Computed values

Task: estimate the r²SCAN result for orthorhombic C1 Si1 Ta3 in Cmcm.
Answer: total magnetic moment per formula unit 0.00 μB

Q: What does HSE give for double perovskite Ba$_2$GdSbO$_6$ (remark: other calculations of this phase find no net moment)?
A: The net magnetic moment is 7.0 μB per formula unit.

Task: estimate the PBEsol+SOC result for TaW2Co in Fm-3m (remark: not the ground state).
Answer: total magnetic moment 1.46 μB/formula unit

Task: estimate the r²SCAN+rVV10 result for tetragonal Hg3 In6 P5 S4 in I$\bar{4}$m2.
Answer: magnetic moment 0.00 μB/formula unit

Q: What does r²SCAN give for orthorhombic Co3 Fe1 O8 Si2 in Imma (remark: another spin order may be lower)?
A: The net magnetic moment is 1.01 μB/formula unit.

Q: What does r²SCAN give for monoclinic F2 Fe1 I4 Nb1 in C2/m?
A: The magnetic moment is 0.00 μB/formula unit.

Q: What does r²SCAN give for Sc2(SO4)3 in R-3?
A: The total magnetic moment per formula unit is 0.00 μB.

Task: estimate the r²SCAN+rVV10 result for Cu2As in P4/nmm.
Answer: magnetic moment 0.00 μB per formula unit

Q: What does r²SCAN give for CuTaF6 in Fm-3m?
A: The net magnetic moment is 0.00 μB per formula unit.

Task: estimate the r²SCAN result for tetragonal Nd1 Ru2 Si2 in I4/mmm (remark: 4f moments left out).
Answer: magnetic moment per formula unit 0.00 μB

Task: estimate the r²SCAN+D3 result for trigonal Cl1 Cu1 N1 in P3m1.
Answer: net moment 0.00 μB per formula unit

Q: What does r²SCAN give for orthorhombic Ag1 Zn3 in Pmm2?
A: The total magnetic moment is 0.00 μB/formula unit.

Q: What does HSE06+D3 give for tetragonal Br4 Pd1 Pt1 in P4$_1$?
A: The magnetic moment per formula unit is 0.00 μB.

Q: What does r²SCAN give for hexagonal Bi2 N6 Zr9 in P$\bar{6}$2m (remark: the magnetic order is undecided)?
A: The magnetic moment is 1.28 μB/formula unit.

Task: estimate the r²SCAN+rVV10 result for palmierite-type Ba$_3$Nb$_2$O$_8$.
Answer: total magnetic moment per formula unit 0.00 μB

Q: What does r²SCAN give for monoclinic Gd3 O6 Sc1 in P2$_1$/c (remark: the magnetic order is undecided)?
A: The net moment per formula unit is 7.0 μB.